When Pt2InGa in Pmmn, no. 59 (wavelength: 920, thickness: 10) is calculated with DFT (r2SCAN), the volume-normalized absorption cross-section of a small spherical particle in water, averaged over λ = 400–700 nm is 15.7 μm² per μm³, the volume-normalized absorption cross-section of a small spherical particle in water, averaged over λ = 700–1350 nm is 7.1 μm² per μm³ and the imaginary part of the interband dielectric function averaged over 800–2500 nm is 20.4.
We ran DFT (PBEsol) on diplatinum silicide in I4/mmm, no. 139 (wavelength: 633, thickness: 10) and found that its volume-normalized absorption cross-section of a small spherical particle in water, averaged over λ = 400–700 nm is 20.4 μm² per μm³, its volume-normalized absorption cross-section of a small spherical particle in water, averaged over λ = 700–1350 nm is 4.4 μm² per μm³ and its imaginary part of the interband dielectric function averaged over 800–2500 nm is 15.5.